DFT results

When HgRh2S4 (space group Fd-3m) is calculated with r²SCAN shifted to the HSE06 gap, the direct absorption at 589 nm is 2.1 per μm and the efficiency of an ideal solar cell 0.5 μm thick by direct absorption is 20.4 %.

We ran r²SCAN+U shifted to the HSE06 gap on ZnMnFe4O8 (space group F-43m) and found that its direct absorption at 589 nm is 0.29 per μm and its efficiency of an ideal solar cell 0.5 μm thick by direct absorption is 14.1 %.

When cubic double perovskite Cs2BiCuBr6 is calculated with r²SCAN shifted to the HSE06 gap + spin-orbit coupling, the direct absorption at 589 nm is 0.00 per μm and the efficiency of an ideal solar cell 0.5 μm thick by direct absorption is 11.1 %.

When vacancy-ordered double perovskite potassium hexabromostannate (space group Fm-3m) is calculated with r²SCAN+rVV10 shifted to the HSE06 gap, the direct absorption at 589 nm is 0.00 per μm and the efficiency of an ideal solar cell 0.5 μm thick by direct absorption is 6.0 %.

We ran r²SCAN shifted to the HSE06 gap on In3GaP4 (space group P-43m) and found that its direct absorption at 589 nm is 4.1 per μm and its efficiency of an ideal solar cell 0.5 μm thick by direct absorption is 28.6 %.